Simulation summary

| Crystal | Symmetry | System | Theory | Result |
|---|---|---|---|---|
| tetragonal CaAu6Ga | P4/mmm | - | DFT (r2SCAN) | calculated fundamental gap including spin–orbit effects 0.00 eV |
| AuSnIrS3 | Cmcm | - | hybrid DFT (HSE06) | calculated fundamental gap including spin–orbit effects 0.00 eV |
| monoclinic BaTa12S16 | Cm | - | hybrid DFT (HSE06) | calculated fundamental gap including spin–orbit effects 0.00 eV |
| tetragonal Mn3Au4 | I4/mmm | - | DFT (r2SCAN) | calculated fundamental gap including spin–orbit effects 0.00 eV |
| Ti0.625Zr0.375O2 | Pbca | randomly mixed alloy | hybrid DFT (HSE06) | calculated fundamental gap including spin–orbit effects 4.20 eV; calculated bowing parameter b of the energy gap 1.10 eV |
| cubic ordered CdTe0.875Se0.125 | F-43m | - | hybrid DFT (HSE06) | calculated fundamental gap including spin–orbit effects 1.11 eV |
| CuAl0.25B0.75Se2 | I-42d | randomly mixed alloy | hybrid DFT (HSE06) | calculated fundamental gap including spin–orbit effects 2.50 eV |
| hexagonal Hf2FeGa3 | P63/mmc | - | DFT (r2SCAN) | calculated fundamental gap including spin–orbit effects 0.00 eV |
| orthorhombic CaIrZn4 | Pmma | - | DFT (r2SCAN) | calculated fundamental gap including spin–orbit effects 0.00 eV |
| Sb2S2.25Se0.75 | Pnma | randomly mixed alloy | hybrid DFT (HSE06) | calculated fundamental gap including spin–orbit effects 1.67 eV; calculated lowest direct bandgap 1.85 eV; calculated bowing parameter b of the energy gap 0.14 eV |
| monoclinic NaP2TeO8 | C2/m | - | DFT (r2SCAN) | calculated fundamental gap including spin–orbit effects 0.00 eV |
| tetragonal FeNi2Pt | I4/mmm | - | DFT (r2SCAN) | calculated fundamental gap including spin–orbit effects 0.00 eV |